InCu3S2 [C2/m] by BEEF-vdW -> unit cell volume 453.2 Å³, number of atoms in the cell 24, volume per atom 18.88 Å³